Simulation summary

AlAuTe2 (Ibam, #72) (bands: hse06, direction: fastest, kelvin: 300, field: 100, length: 50, mass: 0.086) was studied in ensemble Monte Carlo (on r²SCAN's valleys corrected by HSE06, with an input set by hand) (remark: with an input chosen by hand), where its mean velocity of electrons over their first 50 nm at 100 kV/cm equals 4.36 10⁷ cm/s and its electron mobility along the field by Monte Carlo equals 3700 cm²/(V s).